BaCuBS3 (C2/m, No. 12) was studied in r²SCAN, where its electron DOS effective mass equals 1.6 m₀, its effective DOS N_c (T = 300 K) equals 5.2e+19 cm⁻³, its energy separation to the next conduction band equals 1.01 eV, its hole effective mass equals 0.88 m₀, its hole DOS effective mass equals 2.0 m₀ and its valence band effective density of states N_v at 300 K equals 6.9e+19 cm⁻³.
RbNdTe2 (R-3m, No. 166) was studied in r2SCAN+rVV10, where its electron DOS effective mass equals 1.3 m₀, its effective DOS N_c (T = 300 K) equals 3.7e+19 cm⁻³, its energy separation to the next conduction band equals 1.95 eV, its hole effective mass equals 0.55 m₀, its hole DOS effective mass equals 1.1 m₀ and its valence band effective density of states N_v at 300 K equals 2.8e+19 cm⁻³.
Within r2SCAN+rVV10, LiAgCeBr6 (P-31c) is found to have an electron DOS effective mass of 45 m₀, an effective DOS N_c (T = 300 K) of 7.5e+21 cm⁻³, an energy separation to the next conduction band of 0.00 eV, a hole effective mass of 2.4 m₀, a hole DOS effective mass of 5.5 m₀ and a valence band effective density of states N_v at 300 K of 3.2e+20 cm⁻³.
C7H12O4 (P-1, No. 2) was studied in r2SCAN+rVV10, where its electron DOS effective mass equals 11 m₀, its effective DOS N_c (T = 300 K) equals 8.6e+20 cm⁻³, its energy separation to the next conduction band equals 0.18 eV, its hole effective mass equals 23 m₀, its hole DOS effective mass equals 17 m₀ and its valence band effective density of states N_v at 300 K equals 1.7e+21 cm⁻³.
CaYAgSe3 (P21/m, No. 11) was studied in r2SCAN+rVV10, where its electron DOS effective mass equals 0.54 m₀, its effective DOS N_c (T = 300 K) equals 9.9e+18 cm⁻³, its energy separation to the next conduction band equals 0.38 eV, its hole effective mass equals 0.76 m₀, its hole DOS effective mass equals 1.6 m₀ and its valence band effective density of states N_v at 300 K equals 5e+19 cm⁻³.
ordered K0.4Li0.6F (Amm2, No. 38) was studied in r²SCAN, where its electron DOS effective mass equals 0.74 m₀, its effective DOS N_c (T = 300 K) equals 1.6e+19 cm⁻³, its energy separation to the next conduction band equals 1.32 eV, its hole effective mass equals 9.2 m₀, its hole DOS effective mass equals 15 m₀ and its valence band effective density of states N_v at 300 K equals 1.5e+21 cm⁻³.
Within r²SCAN, wolframite-type MgWO4 (P2/c, No. 13) is found to have an electron DOS effective mass of 2.8 m₀, an effective DOS N_c (T = 300 K) of 1.2e+20 cm⁻³, an energy separation to the next conduction band of 0.32 eV, a hole effective mass of 3.4 m₀, a hole DOS effective mass of 7.3 m₀ and a valence band effective density of states N_v at 300 K of 4.9e+20 cm⁻³.
Within r²SCAN, K2U7O22 (Pbam) is found to have an electron DOS effective mass of 26 m₀, an effective DOS N_c (T = 300 K) of 3.3e+21 cm⁻³, an energy separation to the next conduction band of 0.00 eV, a hole effective mass of 6.9 m₀, a hole DOS effective mass of 7.8 m₀ and a valence band effective density of states N_v at 300 K of 5.4e+20 cm⁻³.
BaTi4O9 (Pmmn, No. 59) was studied in r²SCAN, where its electron DOS effective mass equals 2.9 m₀, its effective DOS N_c (T = 300 K) equals 1.2e+20 cm⁻³, its energy separation to the next conduction band equals 0.00 eV, its hole effective mass equals 5.9 m₀, its hole DOS effective mass equals 8.6 m₀ and its valence band effective density of states N_v at 300 K equals 6.3e+20 cm⁻³.
Within r2SCAN+rVV10, Sr3Mg2Cu2Sb4 (P-3m1, No. 164) is found to have an electron DOS effective mass of 1.6 m₀, an effective DOS N_c (T = 300 K) of 5.2e+19 cm⁻³, an energy separation to the next conduction band of 0.08 eV, a hole effective mass of 0.25 m₀, a hole DOS effective mass of 0.58 m₀ and a valence band effective density of states N_v at 300 K of 1.1e+19 cm⁻³.
YBiCr2O6 (R3, No. 146) was studied in r2SCAN+U, where its electron DOS effective mass equals 0.45 m₀, its effective DOS N_c (T = 300 K) equals 7.5e+18 cm⁻³, its energy difference from the first conduction band to the next with the same spin equals 0.84 eV, its separation between the spin-up and spin-down conduction band minima equals 0.18 eV, its hole effective mass equals 4.8 m₀ and its hole DOS effective mass equals 7.1 m₀.
Within r2SCAN+rVV10, C26H24CdF2N8O10 (P-1, No. 2) is found to have an electron DOS effective mass of 11 m₀, an effective DOS N_c (T = 300 K) of 8.7e+20 cm⁻³, an energy separation to the next conduction band of 0.06 eV, a hole effective mass of 6.2 m₀, a hole DOS effective mass of 7.7 m₀ and a valence band effective density of states N_v at 300 K of 5.4e+20 cm⁻³.
Within r2SCAN+rVV10, Rb4SrU3S12 (Im-3m, No. 229) is found to have an electron DOS effective mass of 7.9 m₀, an effective DOS N_c (T = 300 K) of 5.5e+20 cm⁻³, an energy separation to the next conduction band of 0.00 eV, a hole effective mass of 0.65 m₀, a hole DOS effective mass of 3.3 m₀ and a valence band effective density of states N_v at 300 K of 1.5e+20 cm⁻³.
Cs2CeY2S6 (C2/m) was studied in r2SCAN+rVV10, where its electron DOS effective mass equals 35 m₀, its effective DOS N_c (T = 300 K) equals 5.1e+21 cm⁻³, its energy separation to the next conduction band equals 0.16 eV, its hole effective mass equals 2.1 m₀, its hole DOS effective mass equals 6.7 m₀ and its valence band effective density of states N_v at 300 K equals 4.4e+20 cm⁻³.
Within r²SCAN, CsAlAs2O7 (P-1, No. 2) is found to have an electron DOS effective mass of 0.49 m₀, an effective DOS N_c (T = 300 K) of 8.5e+18 cm⁻³, an energy separation to the next conduction band of 1.42 eV, a hole effective mass of 6.0 m₀, a hole DOS effective mass of 8.0 m₀ and a valence band effective density of states N_v at 300 K of 5.7e+20 cm⁻³.
Within r²SCAN, KNaGdTaO5 (P4/nmm, No. 129) is found to have an electron DOS effective mass of 0.61 m₀, an effective DOS N_c (T = 300 K) of 1.2e+19 cm⁻³, an energy difference from the first conduction band to the next with the same spin of 0.69 eV, a separation between the spin-up and spin-down conduction band minima of 0.18 eV, a hole effective mass of 1.4 m₀ and a hole DOS effective mass of 1.8 m₀.
Within r2SCAN+rVV10, InPu2Br6 (P-31m, No. 162) is found to have an electron DOS effective mass of 13 m₀, an effective DOS N_c (T = 300 K) of 1.1e+21 cm⁻³, an energy difference from the first conduction band to the next with the same spin of 0.18 eV, a hole DOS effective mass of 15 m₀, a valence band effective density of states N_v at 300 K of 1.5e+21 cm⁻³ and a ΔE to next VB (same spin) of 0.41 eV.
Within r²SCAN, Li3CeBi2Se6 (C2/m, No. 12) is found to have an electron DOS effective mass of 1.6 m₀, an effective DOS N_c (T = 300 K) of 5e+19 cm⁻³, an energy difference from the first conduction band to the next with the same spin of 0.08 eV, a separation between the spin-up and spin-down conduction band minima of 0.23 eV, a hole DOS effective mass of 24 m₀ and a valence band effective density of states N_v at 300 K of 2.9e+21 cm⁻³.
Within r²SCAN, ordered CaSe0.5S0.5 (P4/nmm, No. 129) is found to have an electron DOS effective mass of 0.97 m₀, an effective DOS N_c (T = 300 K) of 2.4e+19 cm⁻³, an energy separation to the next conduction band of 0.00 eV, a hole effective mass of 0.77 m₀, a hole DOS effective mass of 1.3 m₀ and a valence band effective density of states N_v at 300 K of 3.6e+19 cm⁻³.
Within r2SCAN+rVV10, Fr3Ag3As2 (R-3m, No. 166) is found to have an electron DOS effective mass of 0.84 m₀, an effective DOS N_c (T = 300 K) of 1.9e+19 cm⁻³, an energy separation to the next conduction band of 0.20 eV, a hole effective mass of 1.3 m₀, a hole DOS effective mass of 4.0 m₀ and a valence band effective density of states N_v at 300 K of 2e+20 cm⁻³.
Within r2SCAN+rVV10, ordered SrTe0.5S0.5 (P63/mmc, No. 194) is found to have an electron DOS effective mass of 1.1 m₀, an effective DOS N_c (T = 300 K) of 3e+19 cm⁻³, an energy separation to the next conduction band of 0.43 eV, a hole effective mass of 0.81 m₀, a hole DOS effective mass of 1.3 m₀ and a valence band effective density of states N_v at 300 K of 3.6e+19 cm⁻³.
langasite-type La3Ga5ZrO14 was studied in r²SCAN, where its electron DOS effective mass equals 0.47 m₀, its effective DOS N_c (T = 300 K) equals 8.2e+18 cm⁻³, its energy separation to the next conduction band equals 0.84 eV, its hole effective mass equals 4.2 m₀, its hole DOS effective mass equals 7.3 m₀ and its valence band effective density of states N_v at 300 K equals 5e+20 cm⁻³.
MgSe2O7 (P-1, No. 2) was studied in r²SCAN, where its electron DOS effective mass equals 0.70 m₀, its effective DOS N_c (T = 300 K) equals 1.5e+19 cm⁻³, its energy separation to the next conduction band equals 0.79 eV, its hole effective mass equals 11 m₀, its hole DOS effective mass equals 8.9 m₀ and its valence band effective density of states N_v at 300 K equals 6.7e+20 cm⁻³.
Within r2SCAN+U, LaBiMn2O6 (Pmc21, No. 26) is found to have an electron DOS effective mass of 1.2 m₀, an effective DOS N_c (T = 300 K) of 3.2e+19 cm⁻³, an energy difference from the first conduction band to the next with the same spin of 1.21 eV, a separation between the spin-up and spin-down conduction band minima of 2.24 eV, a hole effective mass of 2.1 m₀ and a hole DOS effective mass of 3.2 m₀.